Computed values

BaCu₂Pt₃ (space group P6/mmm, no. 191), -2.4% [0001] uniaxial strain; r2SCAN meta-GGA; mean lateral strain ε_lat 0.814 %